Simulation summary

Task: estimate the DFT (r2SCAN) result for PdAuSn4 (P4/mmm).
Answer: basal-plane ρe-ph at 300 K 18.04 uOhm cm, phonon resistivity ρph parallel to c at T = 300 K 16.42 uOhm cm, e-ph coupling constant 0.653 and electron MFP at 300 K 7.142 nm

Q: What does DFT (r2SCAN) give for C2Mo3N3Ta2 (P-6m2)?
A: The basal-plane ρe-ph at 300 K is 24.58 uOhm cm, the phonon resistivity ρph parallel to c at T = 300 K is 79.05 uOhm cm, the e-ph coupling constant is 0.380 and the electron MFP at 300 K is 8.318 nm.

Q: What does DFT (PBEsol) give for MgRhSi (P-62m) (on the lattice of MgRhGa)?
A: The basal-plane ρe-ph at 300 K is 54.42 uOhm cm, the phonon resistivity ρph parallel to c at T = 300 K is 36.94 uOhm cm, the e-ph coupling constant is 0.696 and the electron MFP at 300 K is 4.457 nm.

Q: What does DFT (r2SCAN) give for C2Hf3N2Nb (P-6m2) (lattice parameters set to Hf3ZrC2N2 values)?
A: The basal-plane ρe-ph at 300 K is 37.51 uOhm cm, the phonon resistivity ρph parallel to c at T = 300 K is 39.95 uOhm cm, the e-ph coupling constant is 0.447 and the electron MFP at 300 K is 6.027 nm.

Q: What does DFT (PBEsol) give for N4Ru3W (P3m1) (remark: doubtful)?
A: The basal-plane ρe-ph at 300 K is 27.97 uOhm cm and the electron MFP at 300 K is 3.428 nm.